According to VASP (LDA), cadmium ejected from its lattice site in GaP under an applied strain of +0.7% has a threshold displacement energy of 9.11 eV, an e-beam energy at the onset of atomic displacement of 348 keV, an energy stored in the Frenkel pair of 4.51 eV and an activation energy Ea for return to the lattice site of 0.291 eV.

At the VASP (LDA) level, cadmium ejected from its lattice site in GaAs under an applied strain of +1.5% shows a threshold displacement energy of 7.39 eV, an e-beam energy at the onset of atomic displacement of 294 keV, an energy stored in the Frenkel pair of 3.45 eV and an activation energy Ea for return to the lattice site of 0.250 eV.